sodium iodate (Pnma, #62)
functional: r2SCAN shifted to the HSE06 gap
optical absorption edge at 1 μm⁻¹ (direct transitions only): 5.36 eV
computed E_onset − Eg: 0.25 eV
optical absorption edge at 10 μm⁻¹ (direct transitions only): 5.44 eV
coefficient of direct absorption for 589 nm light: 0.00 per μm
limiting efficiency of a 0.5-micrometre-thick solar cell based on the direct absorption spectrum: 0.0 %

FrI3Rb2 (P-3m1, #164)
functional: r2SCAN shifted to the HSE06 gap+SOC
optical absorption edge at 1 μm⁻¹ (direct transitions only): 4.45 eV
computed E_onset − Eg: 0.03 eV
optical absorption edge at 10 μm⁻¹ (direct transitions only): 5.31 eV
coefficient of direct absorption for 589 nm light: 0.00 per μm
limiting efficiency of a 0.5-micrometre-thick solar cell based on the direct absorption spectrum: 0.0 %

F6InTi (P-1, #2)
functional: r2SCAN+U shifted to the HSE06 gap
optical absorption edge at 1 μm⁻¹ (direct transitions only): 3.19 eV
computed E_onset − Eg: 0.13 eV
optical absorption edge at 10 μm⁻¹ (direct transitions only): 7.93 eV
coefficient of direct absorption for 589 nm light: 0.00 per μm
limiting efficiency of a 0.5-micrometre-thick solar cell based on the direct absorption spectrum: 1.2 %

BLi2NaO3 (P2_1/c, #14)
functional: r2SCAN shifted to the HSE06 gap
optical absorption edge at 1 μm⁻¹ (direct transitions only): 6.73 eV
computed E_onset − Eg: 0.83 eV
optical absorption edge at 10 μm⁻¹ (direct transitions only): 7.79 eV
coefficient of direct absorption for 589 nm light: 0.00 per μm
limiting efficiency of a 0.5-micrometre-thick solar cell based on the direct absorption spectrum: 0.0 %

BaLa2O4 (Pnma)
functional: r2SCAN shifted to the HSE06 gap
optical absorption edge at 1 μm⁻¹ (direct transitions only): 5.01 eV
computed E_onset − Eg: 0.47 eV
optical absorption edge at 10 μm⁻¹ (direct transitions only): 5.65 eV
coefficient of direct absorption for 589 nm light: 0.00 per μm
limiting efficiency of a 0.5-micrometre-thick solar cell based on the direct absorption spectrum: 0.0 %

CCa2Cl2N2 (C2/m, #12)
functional: r2SCAN shifted to the HSE06 gap
optical absorption edge at 1 μm⁻¹ (direct transitions only): 6.16 eV
computed E_onset − Eg: 0.16 eV
optical absorption edge at 10 μm⁻¹ (direct transitions only): 6.21 eV
coefficient of direct absorption for 589 nm light: 0.00 per μm
limiting efficiency of a 0.5-micrometre-thick solar cell based on the direct absorption spectrum: 0.0 %

anatase hafnia
functional: r2SCAN shifted to the HSE06 gap
optical absorption edge at 1 μm⁻¹ (direct transitions only): 6.39 eV
computed E_onset − Eg: 0.26 eV
optical absorption edge at 10 μm⁻¹ (direct transitions only): 6.69 eV
coefficient of direct absorption for 589 nm light: 0.00 per μm
limiting efficiency of a 0.5-micrometre-thick solar cell based on the direct absorption spectrum: 0.0 %

Br8CaPbSr2 (P2/m, #10)
functional: r2SCAN shifted to the HSE06 gap+SOC
optical absorption edge at 1 μm⁻¹ (direct transitions only): 3.92 eV
computed E_onset − Eg: 0.09 eV
optical absorption edge at 10 μm⁻¹ (direct transitions only): 4.04 eV
coefficient of direct absorption for 589 nm light: 0.00 per μm
limiting efficiency of a 0.5-micrometre-thick solar cell based on the direct absorption spectrum: 0.1 %